Calculated properties

Compound & Space group & Method & Result \\
\hline
Li2PbSiO4 & P3121 & MACE-MPA-0 (machine-learned potential) & unit cell volume (24 atoms) 291.5 Å³; volume per atom 12.14 Å³ \\
Sr2CdH4F2 & I4/mmm & DFT-r2SCAN & conventional cell volume (18 atoms) 241.7 Å³; volume per atom 13.43 Å³ \\
Fe2AlSi & Pm-3m & DFT-r2SCAN & unit cell volume 172.0 Å³; number of formula units Z 4; volume per atom 10.75 Å³ \\
Ta$_{3}$SiTe$_{6}$ & Pnma & r²SCAN+rVV10 & volume of the conventional unit cell (40 atoms) 1042 Å³ \\
wurtzite-derived Mg$_{2}$SbN$_{3}$ & - & rev-vdW-DF2 & cell volume (24 atoms) 329.3 Å³; volume per atom 13.72 Å³ \\
manganese tetrafluoride & I$\bar{4}$2m & r²SCAN+U & volume of the conventional unit cell (Z = 4) 257.0 Å³ \\
Sb & Pm-3m & DFT-r2SCAN & cell volume V 29.42 Å³; number of atoms in the cell 1 \\
Y$_{8}$TiV$_{7}$O$_{32}$ & I$\bar{4}$ & B3LYP & unit cell volume (Z = 2) 1166 Å³ \\
ZrMnGe & P-62m & DFT-r2SCAN & conventional cell volume (9 atoms) 154.5 Å³ \\
RbKPo & I-4m2 & DFT-r2SCAN & conventional cell volume (Z = 2) 313.9 Å³ \\
InGaSb$_{2}$ & P3m1 & PET-OMAD-S (machine-learned potential) & volume of the conventional unit cell 126.2 Å³; number of formula units Z 1; volume per atom 31.54 Å³ \\
Ga$_{2}$B$_{2}$N$_{3}$As & R3m & PET-OMAD-S (machine-learned potential) & cell volume (hexagonal axes, Z = 3) 254.1 Å³ \\
hexagonal molybdenum ditelluride & - & r²SCAN+rVV10 & volume of the unit cell (6 atoms) 154.7 Å³ \\
Hf$_{3}$InN$_{4}$ & Pm$\bar{3}$m & r²SCAN+SOC & volume of the conventional unit cell 95.95 Å³; number of formula units Z 1; volume per atom 11.99 Å³ \\
MgGa$_{2}$SiO$_{6}$ & R3 & SevenNet-0 (machine-learned potential) & volume of the unit cell (hexagonal axes, Z = 3) 286.4 Å³ \\
YRuCu & Imma & DFT-r2SCAN & cell volume 203.6 Å³; number of atoms in the cell 12 \\